iron titanium sulfide (Fe2TiS4) [C2/m] by DFT (r2SCAN) → volume of the unit cell 235.2 Å³, number of formula units Z 2